- Ca2NaPO (space group P4/mmm, #123): HSE unit cell volume 94.36 Å³, number of atoms in the cell 5, volume per atom 18.87 Å³
- Re3S5Te (space group Cm, #8): r2SCAN+D3(BJ) unit cell volume 339.3 Å³, number of atoms in the cell 18
- Co2NbTa3Si4 (space group C2, #5): PET-OMat-S (machine-learned potential) unit cell volume (20 atoms) 283.0 Å³, volume per atom 14.15 Å³
- Mn3CaLi2O8 (space group R-3m, #166): GGA-PBE unit cell volume (hexagonal axes, 42 atoms) 487.7 Å³